Computed values

Q: What does r²SCAN give for SrAg2ZrF8 (space group I422)?
A: The magnetic moment is 0.00 μB/formula unit.

Q: What does PBE give for Cs$_{12}$Ag$_{2}$S$_{5}$ (space group C2/m)?
A: The magnetic moment is 0.00 μB/formula unit.